Simulation summary

Q: What does DFT-r2SCAN give for ZrCoNiAl in F-43m?
A: The elastic constant (C11) is 254 GPa, the elastic constant (C12) is 110 GPa and the elastic constant (C44) is 103 GPa.

Q: What does DFT-r2SCAN give for PtAu5 in C2/m?
A: The elastic constant (C44) is 36.3 GPa, the elastic constant (C55) is 29.4 GPa, the elastic constant (C66) is 24.0 GPa, the elastic constant (C15) is -3.2 GPa, the elastic constant (C25) is -6.9 GPa and the elastic constant (C35) is 12.7 GPa.

Q: What does DFT-r2SCAN give for ordered Hf0.75Ti0.25Si in Pm?
A: The elastic constant (C44) is 153 GPa, the elastic constant (C55) is 101 GPa, the elastic constant (C66) is 89.0 GPa, the elastic constant (C15) is -4.6 GPa, the elastic constant (C25) is 2.3 GPa and the elastic constant (C35) is -5.0 GPa.

Q: What does DFT-r2SCAN give for orthorhombic Cu3AsS4?
A: The elastic constant (C44) is 31.3 GPa, the elastic constant (C55) is 31.5 GPa and the elastic constant (C66) is 34.6 GPa.

Q: What does r2SCAN+rVV10 give for B1 plutonium monoantimonide?
A: The elastic constant (C11) is 150 GPa, the elastic constant (C12) is 8.7 GPa and the elastic constant (C44) is 16.5 GPa.

Q: What does DFT-r2SCAN give for Ru2RhAl3 in Cmmm?
A: The elastic constant (C11) is 381 GPa, the elastic constant (C12) is 131 GPa, the elastic constant (C13) is 146 GPa, the elastic constant (C22) is 383 GPa, the elastic constant (C23) is 144 GPa and the elastic constant (C33) is 367 GPa.

Task: estimate the DFT-r2SCAN result for Mg8Co in I4/mmm.
Answer: elastic constant (C11) 47.0 GPa, elastic constant (C12) 38.3 GPa, elastic constant (C13) 37.3 GPa, elastic constant (C33) 58.4 GPa, elastic constant (C44) 51.4 GPa and elastic constant (C66) 48.2 GPa

Task: estimate the DFT-r2SCAN result for SrCo2In5 in Immm.
Answer: elastic constant (C11) 91.2 GPa, elastic constant (C12) 39.1 GPa, elastic constant (C13) 29.1 GPa, elastic constant (C22) 105 GPa, elastic constant (C23) 42.6 GPa and elastic constant (C33) 95.7 GPa

Q: What does r2SCAN+rVV10 give for Ba2IrGa in R3m?
A: The elastic constant (C11) is 47.3 GPa, the elastic constant (C12) is 34.3 GPa, the elastic constant (C13) is 6.6 GPa, the elastic constant (C33) is 23.7 GPa, the elastic constant (C44) is 1.1 GPa and the elastic constant (C14) is 0.5 GPa.

Task: estimate the DFT-r2SCAN result for SrPdSn2 in R-3m.
Answer: elastic constant (C11) 118 GPa, elastic constant (C12) 47.7 GPa, elastic constant (C13) 35.5 GPa, elastic constant (C33) 62.7 GPa, elastic constant (C44) 31.8 GPa and elastic constant (C14) 19.2 GPa

Q: What does DFT-r2SCAN give for ScRuRhAl in Pmmm?
A: The elastic constant (C44) is 111 GPa, the elastic constant (C55) is 75.9 GPa and the elastic constant (C66) is 90.6 GPa.

Q: What does DFT-r2SCAN give for SrGaNbO5 in C2/c?
A: The elastic constant (C11) is 165 GPa, the elastic constant (C12) is 73.2 GPa, the elastic constant (C13) is 71.2 GPa, the elastic constant (C22) is 251 GPa, the elastic constant (C23) is 86.8 GPa and the elastic constant (C33) is 231 GPa.

Task: estimate the DFT-r2SCAN result for Hf2Pd9Sn in P4/mmm.
Answer: elastic constant (C11) 269 GPa, elastic constant (C12) 143 GPa, elastic constant (C13) 141 GPa, elastic constant (C33) 262 GPa, elastic constant (C44) 97.8 GPa and elastic constant (C66) 102 GPa

Q: What does r2SCAN+U+rVV10 give for Cs2CoI4 in Pnma?
A: The elastic constant (C44) is 3.6 GPa, the elastic constant (C55) is 4.3 GPa and the elastic constant (C66) is 3.9 GPa.

Task: estimate the DFT-r2SCAN result for LaMg3Ir in P21/m.
Answer: elastic constant (C44) 10.0 GPa, elastic constant (C55) 20.0 GPa, elastic constant (C66) 23.6 GPa, elastic constant (C15) 4.0 GPa, elastic constant (C25) -1.9 GPa and elastic constant (C35) -4.3 GPa

Q: What does r2SCAN+U give for Sr6Fe5O15 in P1?
A: The elastic constant (C11) is 152 GPa, the elastic constant (C12) is 75.2 GPa, the elastic constant (C13) is 78.2 GPa, the elastic constant (C22) is 149 GPa, the elastic constant (C23) is 67.8 GPa and the elastic constant (C33) is 151 GPa.